## K2SnBr4 [C2/m]
AFQMC results
cohesive energy: 3.054 eV/atom

## K2NpI2Cl4 [C2/m, no. 12]
r²SCAN+rVV10 results
cohesive energy: 3.63 eV/atom
density: 3.82 g/cm³
formation energy with spin-orbit coupling: -1.988 eV/atom